Computed values

| crystal | space group | functional | remark | result |
|---|---|---|---|---|
| Mn3Al8O18 | No. 148 | r2SCAN+U | the magnetic order is undecided | net spin moment 0.10 μ_B/atom |
| MgCu2-type lanthanum dialuminide | - | DFT-PBE | - | DOS within ~0.2 eV of EF 0.643 states/eV per atom |